compound	symmetry	method	remark	magnetic moment per formula unit [μB]
AlIn3K4P4	Pm	r2SCAN	-	0.00
MnCoFe4O8	F-43m	LDA (VWN)	-	12.00
F6FeK2Tl	Fm-3m	PBE+U	-	0.00
Mn2InGaAl2Te6Se2	Pm	r2SCAN+rVV10	-	0.00
BaMo3S3	P63/m	r2SCAN	-	0.00
CaPdH2	P4/mmm	r2SCAN	-	0.00
C10H22MnN4O16P4	P-1	rev-vdW-DF2+U	-	5.00
O4SZn	F-43m	r2SCAN	-	0.00
Ba6CuNi	P-31c	r2SCAN	-	0.45
C2La2Te	C2/m	r2SCAN	-	0.00
perovskite-type BLuRh3	-	r2SCAN	-	0.44
CuF7Fe	P-1	r2SCAN	-	0.00
AsGaO6Zn2	Cmcm	r2SCAN+rVV10	-	0.00
GeHg2P4Si	I-4	HSE06	-	0.00
BeMnSeTe	P3m1	r2SCAN	another spin order may be lower	5.00
CdMnPdTi	Pmmm	r2SCAN	doubtful; another spin order may be lower	1.49